Computed values

Cu3Au3Ga2 (R32) was studied in r²SCAN, where its density equals 12.8 g/cc. CsErCdTe3 (No. 63) was studied in r2SCAN+rVV10 shifted to the HSE06 gap, where its static index of refraction (electronic only) equals 2.53, its high-frequency relative permittivity equals 6.41, its n(589 nm) equals 2.80, its optical birefringence (λ → ∞) equals 0.172, its Δn(589 nm) equals 0.251 and its direct absorption onset at α = 1 μm⁻¹ equals 2.36 eV. TbHSe (No. 187) was studied in r²SCAN, where its 5d-projected electron count per Tb site in the occupied bands equals 2.0, its 1s-projected electron count per H site in the occupied bands equals 1.2, its centre of gravity of the occupied H 1s states with respect to the top of the valence band equals -3.23 eV, its 4p-projected electron count per Se site in the occupied bands equals 4.6 and its centre of gravity of the occupied Se 4p states with respect to the top of the valence band equals -2.47 eV. Within r²SCAN, the (111) facet of Bi2Cu5B4O14 (No. 2) (O-terminated, with Bi beneath, from the bulk band edges) is found to have a VBM depth below vacuum of 5.37 eV.